- rubidium scandium arsenide Rb₃ScAs₂ (space group Ibam): r²SCAN conventional cell volume (Z = 4) 893.0 Å³
- Sc3SeS3 (space group Cm): r²SCAN conventional cell volume (Z = 2) 289.8 Å³, volume per atom 20.70 Å³
- IrCoAl2 (space group Fm-3m): r²SCAN conventional cell volume 200.6 Å³, number of formula units Z 4
- InGaPAs (space group R3m): SevenNet-0 (machine-learned potential) conventional cell volume (hexagonal axes) 300.9 Å³, number of atoms in the cell 12
- ScMn₅ intermetallic (space group F4̄3m): r²SCAN-L (remark: not the ground state; doubtful) conventional cell volume (Z = 4) 397.7 Å³
- Ru₃Ni intermetallic (space group Pmm2): MACE-MPA-0 (machine-learned potential) conventional cell volume 52.77 Å³, number of formula units Z 1
- Pb3SrO4 (space group Cmmm): MACE-MPA-0 (machine-learned potential) conventional cell volume (16 atoms) 292.0 Å³
- Hg2In3AlSn2P8 (space group P-4): r²SCAN+rVV10 conventional cell volume 393.1 Å³, number of formula units Z 1
- strontium titanium oxide SrTiO₃ (space group R3m): r²SCAN conventional cell volume (hexagonal axes, Z = 3) 179.4 Å³, volume per atom 11.96 Å³
- cobalt cadmium germanide Co₂Cd₂Ge (space group P3̄m1): SevenNet-0 (machine-learned potential) conventional cell volume (Z = 1) 82.00 Å³
- YFe2CoC (space group P4/mmm): GGA-PBEsol conventional cell volume (5 atoms) 58.05 Å³
- BaPtZn intermetallic (space group P6₃/mmc): GGA-PBEsol conventional cell volume (Z = 2) 150.5 Å³
- yttrium lutetium oxide YLuO₃ (space group I4/mcm): GGA-PBE conventional cell volume 282.4 Å³, number of atoms in the cell 20
- MgB₂SiO₆ (space group R3̄): MACE-MPA-0 (machine-learned potential) conventional cell volume (hexagonal axes, 30 atoms) 255.7 Å³, volume per atom 8.523 Å³
- Al (space group Fm-3m): GGA-PBEsol conventional cell volume 64.77 Å³, number of atoms in the cell 4, volume per atom 16.19 Å³
- Hg₅ZnS₃Se₃ (space group P3m1): PBEsol+D3 conventional cell volume (Z = 1) 299.2 Å³
- Rh2CuGe (space group Fm-3m): r²SCAN conventional cell volume (16 atoms) 208.8 Å³
- cobalt indium gallium oxide Co₄InGaO₇ (space group P6₃/mmc): PBE+U conventional cell volume (26 atoms) 317.7 Å³
- sodium titanium oxide Na₂Ti₂O₅ (space group C2/m): r²SCAN conventional cell volume 242.6 Å³, number of atoms in the cell 18, volume per atom 13.48 Å³
- Nb₄W₈TaMo intermetallic (space group Amm2): PET-OMat-S (machine-learned potential) conventional cell volume (28 atoms) 470.4 Å³
- Mg₇S₂Se₂Te₃ (space group R3m): r²SCAN conventional cell volume (hexagonal axes, Z = 3) 1181 Å³
- TaNb2Si2 (space group P4/mbm): PET-OMAD-S (machine-learned potential) conventional cell volume 155.2 Å³, number of atoms in the cell 10
- Lu₂Ti₂O₅Se₂ (space group P3m1): r²SCAN conventional cell volume 175.4 Å³, number of atoms in the cell 11
- MnNiAs₂O₆ (space group R3m): LDA conventional cell volume (hexagonal axes, Z = 3) 337.7 Å³